First-principles data

diamond (C), Li on a lattice site; r2SCAN with HSE06 band edges; emission width at 300 K (electron capture at charge 0) 0.40 eV
C-type Y₂O₃, Mn interstitial defect; r2SCAN with HSE06 band edges; emission width at 300 K (electron capture at charge +3) 0.84 eV
petedunnite (CaZnSi2O6) (space group C2/c), Ca vacancy; r2SCAN with HSE06 band edges (remark: further charges may be stable); emission width at 300 K (electron capture at charge -1) 0.84 eV
BiMgVO5 (space group P21/c), F on O's site, site 4e at 0.24 0.03 0.98; r2SCAN with HSE06 band edges (remark: further charges may be stable); emission width at 300 K (hole capture at charge 0) 0.67 eV
wollastonite (CaSiO₃) (space group P1̄), Si vacancy, Wyckoff position 2i (0.23, 0.55, 0.32); r2SCAN with HSE06 band edges (remark: further charges may be stable); emission width at 300 K (hole capture at charge -2) 0.76 eV
Ba₈Al₁₀O₅(BO₃)₁₂ (space group P1̄), native O interstitial; r2SCAN with HSE06 band edges; emission width at 300 K (hole capture at charge -2) 0.70 eV
ordered MgTe₀.₇₅S₀.₂₅ (space group Pmn2₁), S vacancy; r2SCAN+rVV10 with HSE06 band edges (remark: further charges may be stable); emission width at 300 K (electron capture at charge +2) 0.58 eV
BaSiN₂ (space group Cmce), O at the N position, 8f (0, 0.1, 0.42); r2SCAN with HSE06 band edges; emission width at 300 K (hole capture at charge -1) 0.64 eV
chalcopyrite CuGaTe₂, native Cu interstitial; r2SCAN+rVV10 with HSE06 band edges; emission width at 300 K (hole capture at charge 0) 0.29 eV
Sr₄O(SeO₃)Se₂ (space group Pm), N at the O position, 2c lattice site at (0.18, 0.14, 0.36) in reduced coordinates; r2SCAN with HSE06 band edges (remark: further charges may be stable); emission width at 300 K (electron capture at charge 0) 0.50 eV
SiS₂ (space group P2₁/c), P at the S position, Wyck. 4e, frac. coords [0.25, 0.14, 0.49]; r2SCAN+rVV10 with HSE06 band edges; emission width at 300 K (hole capture at charge -1) 0.39 eV
Lu2O2(O2) (space group C2/m), C on O's site, site 4i at 0.4 0 0.55; r2SCAN with HSE06 band edges; emission width at 300 K (hole capture at charge -2) 0.61 eV
MgHgSn2P4 (space group I-4), Mg vacancy; r2SCAN+rVV10 with HSE06 band edges (remark: further charges may be stable); emission width at 300 K (hole capture at charge 0) 0.22 eV
RbCdCl₃ (space group Pnma), antisite Rb on the Cd sublattice; r2SCAN+rVV10 with HSE06 band edges (remark: further charges may be stable); emission width at 300 K (electron capture at charge 0) 0.71 eV
Na₂BeB₂O₅ (space group C2/c), native O interstitial; r2SCAN with HSE06 band edges; emission width at 300 K (hole capture at charge -2) 0.71 eV
Ca₂V₂O₇ (space group C2/m), Li at the Ca position; r2SCAN with HSE06 band edges; emission width at 300 K (electron capture at charge 0) 0.70 eV
YBO₂Se (space group Cmc2₁), Y vacancy; r2SCAN with HSE06 band edges; emission width at 300 K (electron capture at charge -2) 0.47 eV
LaZnPO (space group P4/nmm), O vacancy; r2SCAN with HSE06 band edges (remark: further charges may be stable); emission width at 300 K (hole capture at charge +1) 0.40 eV
geikielite (MgTiO₃), Ni at the Mg position; r2SCAN with HSE06 band edges (remark: further charges may be stable); emission width at 300 K (electron capture at charge +1) 0.65 eV
alpha-NaFeO2-type KBiS₂, antisite S on the Bi sublattice; r2SCAN+rVV10 with HSE06 band edges (remark: further charges may be stable); emission width at 300 K (electron capture at charge 0) 0.42 eV
wurtz-stannite Li₂CdSiS₄, Li vacancy; r2SCAN with HSE06 band edges (remark: further charges may be stable); emission width at 300 K (electron capture at charge 0) 0.47 eV
P2Te2O9 (space group Cc), N on O's site, site 4a at 0.48 0.11 0.39; r2SCAN with HSE06 band edges; emission width at 300 K (electron capture at charge 0) 0.75 eV
C-type Dy₂O₃, Mo interstitial defect; HSE06 hybrid DFT (remark: further charges may be stable); emission width at 300 K (hole capture at charge +2) 0.61 eV
ordered In₁.₅Al₀.₅O₃ (space group R3̄), Co at the In position; r2SCAN with HSE06 band edges (remark: further charges may be stable); emission width at 300 K (hole capture at charge -1) 0.57 eV
ordered Hf₀.₂₅Ti₀.₇₅O₂ (space group P1̄), N at the O position, Wyckoff position 2i (0.04, 0.04, 0.38); r2SCAN with HSE06 band edges (remark: further charges may be stable); emission width at 300 K (electron capture at charge 0) 0.64 eV
rhombohedral DyOF, Mg at the Dy position; r2SCAN with HSE06 band edges (remark: further charges may be stable); emission width at 300 K (electron capture at charge 0) 0.70 eV
orthorhombic ZnGeN₂, N vacancy, Wyckoff site 4a, x = 0.1, y = 0.14, z = 0.39; r2SCAN with HSE06 band edges (remark: further charges may be stable); emission width at 300 K (hole capture at charge 0) 0.46 eV
AgCuAl₂S₄ (space group I4̄2m), N at the S position; r2SCAN with HSE06 band edges (remark: further charges may be stable); emission width at 300 K (electron capture at charge 0) 0.29 eV
CaAl2Si2-type BaCd₂As₂ (space group P3̄m1), antisite Cd on the As sublattice; r2SCAN+rVV10 with HSE06 band edges (remark: further charges may be stable); emission width at 300 K (electron capture at charge +2) 0.25 eV
MgB₂C₂ (space group Cmce), Sm at the Mg position, 8f (0, 0.22, 0.49); r2SCAN with HSE06 band edges; emission width at 300 K (hole capture at charge 0) 0.28 eV
HfS₃ (space group Cmcm), P at the S position, Wyckoff site 8g, x = 0.2, y = 0.91, z = 0.25; r2SCAN+rVV10 with HSE06 band edges (remark: further charges may be stable); emission width at 300 K (hole capture at charge -1) 0.29 eV
Ca₃Ge₂As₄ (space group P2₁/c), Ge vacancy, Wyck. 4e, frac. coords [0.21, 0.63, 0.03]; r2SCAN with HSE06 band edges (remark: further charges may be stable); emission width at 300 K (electron capture at charge -2) 0.26 eV